compound; symmetry; case; functional; remark; result
cubic TiCo₂Ga; Fm3̄m; -; r2SCAN; -; lowest ω_opt(Γ) (< 0 if imaginary) 227.7 cm-1
tetragonal TiAgAl₅; P4/mmm; -; EAM (force field); -; lowest ω_opt(Γ) (< 0 if imaginary) 91.99 cm-1
tetragonal La₂GeMoO₈; I4̄; (001) biaxial strain, ε = +1.6%; r2SCAN; -; "lowest ω_opt(Γ) (< 0 if imaginary) 87.85 cm-1; one-third of the trace of the high-frequency dielectric tensor 4.274; static refractive index n(0) averaged over directions 2.067; optical anisotropy Δn (n_e − n_o) -0.051"
AgZn2AlTe4; I-42m; at 1.5 GPa; PBEsol; -; lowest ω_opt(Γ) (< 0 if imaginary) 37.74 cm-1
hexagonal SiSn; P6₃mc; (0001) biaxial strain, ε = +2%; r2SCAN; -; lowest ω_opt(Γ) (< 0 if imaginary) 30.41 cm-1
monoclinic SrN₂; C2/c; -; PET-MAD-S 1.6 (machine-learned potential); -; lowest ω_opt(Γ) (< 0 if imaginary) 103.3 cm-1
tetragonal CrO; P4₂/mmc; -; SevenNet-0 (machine-learned potential); not the ground state; lowest ω_opt(Γ) (< 0 if imaginary) 141.7 cm-1
NiAs-type PtSn; P6₃/mmc; (112̄0) biaxial strain, ε = +1.6%; HSEsol+SOC; -; lowest ω_opt(Γ) (< 0 if imaginary) 78.60 cm-1